Simulation summary

TaMg2N3 [Cmc21] by DFT (r2SCAN) => unit-cell volume 316.3 Å³, number of atoms in the cell 24
K2Ag2TiS4 [P42/mcm] by DFT (r2SCAN) => unit-cell volume (Z = 2) 456.1 Å³, volume per atom 25.34 Å³
CoRh2Ge [I4/mmm] by DFT-PBEsol => unit-cell volume (8 atoms) 102.6 Å³
Ir4PdAl5 [P4/mmm] by DFT (r2SCAN) => unit-cell volume (10 atoms) 136.0 Å³
zinc-blende niobium mononitride by MACE-MPA-0 (machine-learned potential) => unit-cell volume 103.8 Å³, number of atoms in the cell 8
Ca2Ag2Hg [P4/mbm] by r2SCAN+rVV10 => unit-cell volume (Z = 2) 244.1 Å³, volume per atom 24.41 Å³
PtPd3CoCu5 [Pmm2] by EAM (force field) => unit-cell volume 129.0 Å³, number of formula units Z 1, volume per atom 12.90 Å³
beta-lithium vanadium oxyphosphate by DFT (r2SCAN) => unit-cell volume (32 atoms) 334.7 Å³
CrInRb2Cl6 [P21/c] by r2SCAN+U => unit-cell volume 583.6 Å³, number of atoms in the cell 20
Mo4Nb [C2/m] by DFT (r2SCAN) => unit-cell volume 160.4 Å³, number of formula units Z 2
LiZnIn3Bi4 [P-42m] by r2SCAN+rVV10 => unit-cell volume 293.7 Å³, number of atoms in the cell 9
MgGaCN3 [P3m1] by DFT (r2SCAN) => unit-cell volume 66.54 Å³, number of formula units Z 1
VSi4C5 [P3m1] by vdW-DF-cx => unit-cell volume 106.3 Å³, number of atoms in the cell 10
CuKO [Cmcm] by rev-vdW-DF2 => unit-cell volume (Z = 4) 257.0 Å³
InCo2MnN [P4/mmm] by MACE-MPA-0 (machine-learned potential) => unit-cell volume 58.57 Å³, number of atoms in the cell 5
LuCsS2 [R-3m] by DFT (r2SCAN) => unit-cell volume (hexagonal axes) 333.7 Å³, number of formula units Z 3